DFT results

PBE0 predicts that Ge on Al's site next to Mg on Al's site in wurtzite AlN [P63mc] has a binding energy (positive if they attract) (Ge_Al(+1) + Mg_Al(0) → Ge_Al–Mg_Al(+1)) of 0.13 eV, a binding energy (positive if they attract) (Ge_Al(+1) + Mg_Al(-1) → Ge_Al–Mg_Al(0)) of 0.59 eV and a binding energy (positive if they attract) (Ge_Al(-1) + Mg_Al(-1) → Ge_Al–Mg_Al(-2)) of -0.28 eV. HSE06 predicts that a pair made of substitutional magnesium on the zirconium site and substitutional scandium on the zirconium site in monoclinic zirconium(IV) oxide (remark: the host may rearrange around Mg_Zr–Sc_Zr(0)) has a binding energy (positive if they attract) (between neutral defects) of 0.87 eV. HSE06 gives a cadmium–tellurium divacancy in zincblende cadmium(II) telluride [No. 216] a binding energy (positive if they attract) (v_Cd(0) + v_Te(+2) → v_Cd–v_Te(+2)) of 0.74 eV and a binding energy (positive if they attract) (v_Cd(-2) + v_Te(+2) → v_Cd–v_Te(0)) of 1.62 eV. HSE06 gives a pair made of substitutional zinc on the gallium site and substitutional zinc on the gallium site in zincblende gallium(III) antimonide a binding energy (positive if they attract) (Fermi level at the valence band's top) of -0.23 eV, a binding energy (positive if they attract) (Fermi level at mid-gap) of -0.23 eV, a binding energy (positive if they attract) (Fermi level at the conduction band's bottom) of -0.23 eV and a binding energy (positive if they attract) (between neutral defects) of -0.23 eV. HSE06 gives a pair made of substitutional boron on the gallium site and substitutional fluorine on the nitrogen site in wurtzite gallium mononitride [No. 186] a binding energy (positive if they attract) (Fermi level at the valence band's top) of 1.15 eV, a binding energy (positive if they attract) (Fermi level at mid-gap) of 1.20 eV, a binding energy (positive if they attract) (Fermi level at the conduction band's bottom) of 1.17 eV and a binding energy (positive if they attract) (between neutral defects) of 1.17 eV. HSE06 predicts that Te on As's site next to interstitial H in CuAu-I ordered InGaAs2 [P-4m2] (an ordered alloy) (remark: the host may rearrange around Te_As–H_i(0)) has a binding energy (positive if they attract) (Fermi level at mid-gap) of -0.34 eV, a binding energy (positive if they attract) (Fermi level at the conduction band's bottom) of 0.29 eV and a binding energy (positive if they attract) (between neutral defects) of 0.29 eV. HSE06 predicts that a pair made of substitutional gallium on the tin site and substitutional nitrogen on the oxygen site in romarchite (tin(II) oxide) has a binding energy (positive if they attract) (Ga_Sn(+1) + N_O(-1) → Ga_Sn–N_O(0)) of 0.49 eV and a binding energy (positive if they attract) (Ga_Sn(-1) + N_O(-1) → Ga_Sn–N_O(-2)) of -0.30 eV. r2SCAN predicts that a vacancy of Zn next to a vacancy of Zn in wurtzite ZnO [P63mc] (remark: v_Zn–v_Zn(-4) may not be converged) has a binding energy (positive if they attract) (v_Zn(-2) + v_Zn(-2) → v_Zn–v_Zn(-4)) of -1.40 eV.